Computed values

CoFe₃B₄ [Pm, No. 6]; r2SCAN + SOC; Co orbital moment for magnetization along the b axis: 0.010 Bohr magnetons; orbital moment of Co with magnetisation in the [1 0 −0.01] direction: 0.001 Bohr magnetons
GaNi₃Si₂ [P6/mmm, No. 191]; r²SCAN; average volume per atom: 12.9 A^3/atom
Al₂Ca₃As₄ [C2/c, No. 15]; r2SCAN shifted to the HSE06 gap; refractive index (589 nm, 41° from c): 3.15; refractive index n at 40° from [100] (λ = 589 nm): 3.33; b-axis refractive index at 589 nm: 3.40
In₃Fe₂Mn [P4/mmm, No. 123]; LDA; magnetization M: 1.12 μB/atom
BiGa3(BO3)4 [R32], at 300 K; r²SCAN; phonon thermal conductivity along the a axis: 5.7 W m-1 K-1; lattice thermal conductivity along [010]: 5.7 W m-1 K-1; κ_lat (c axis): 6.5 W m-1 K-1
CuMgSe₂O₈ (102̄) [P2₁/c, No. 14], terminated by O over half a layer of Cu and O, from the bulk band edges; r²SCAN; surface electron affinity χ: 6.31 eV
fcc Au(100)/cubic PrN(100) junction; r2SCAN+rVV10; shortest interfacial contact distance: 2.18 Å; interface dipole potential: 2.26 eV
calcite-type FeBO₃ [R3̄c, No. 167]; r2SCAN+U; maximal altermagnetic spin-splitting energy: 0.34 eV; mean altermagnetic spin-splitting energy ⟨ΔE⟩: 0.057 eV; energy of the lowest non-altermagnetic order relative to the lowest altermagnetic order: 38.2 meV per magnetic atom